Calculated properties

r2SCAN + SOC predicts that CdGa4Sb4Se (space group R3m) (remark: The undoped crystal's own electrons and holes change the coefficient by 10 μV/K or more up to 10¹⁸ per cm³ at 600 K and up to 10¹⁹ at 900 K, and the second set's often at heavier doping and lower temperature too. Those values, of which some even have their sign reversed, hang on the gap, and on giving electrons and holes the same relaxation time. r2SCAN usually makes a gap too narrow. HSE06 gives these bands a gap of 0.60 eV) has a undoped Seebeck coefficient (300 K) of -261 μV/K, a undoped Seebeck coefficient (600 K) of -169 μV/K and a undoped Seebeck coefficient (900 K) of -172 μV/K.
PBE0 predicts that C on Al's site next to Hf on Al's site in alpha-Al2O3 (space group R-3c) (remark: C_Al–Hf_Al(-4) can rearrange into a lower defect; C_Al–Hf_Al(-4) has rearranged away from the named sites; the host may rearrange around C_Al–Hf_Al(-4); C_Al–Hf_Al(-4) may not be converged; the host may rearrange around C_Al(-3)) has a binding energy (positive if they attract) (C_Al(-3) + Hf_Al(-1) → C_Al–Hf_Al(-4)) of 4.05 eV.
DFT (r2SCAN) gives ZrPtGa5 (space group P4/mmm) a nearest neighbours (Pt–Ga) of 2.56 Å, a nearest neighbours (Ga–Ga) of 2.81 Å and a nearest neighbours (Zr–Ga) of 2.87 Å.
hybrid DFT (HSE06) gives Ca4Ta6O19 (space group I23) a computed band gap of 4.32 eV.
r2SCAN+U gives Co(VO)2(PO4)2 (space group P21/c) a formation energy of -2.38 eV per atom.
DFT (r2SCAN) gives CaScPt2Ga (space group I-4m2) a colour CIELAB (L*) of 70, a colour CIELAB (a*) of -3, a colour CIELAB (b*) of 4 and a colour CIELAB (C*) of 5.
DFT (r2SCAN) predicts that Zr2ZnAl3 (space group R-3m) has a permittivity at 633 nm (ε1) of 7.8 and a permittivity at 633 nm (ε2) of 28.
SevenNet-0 (machine-learned potential) predicts that NbNi2 (space group Immm) has a volume of 13.2 Å³ per atom.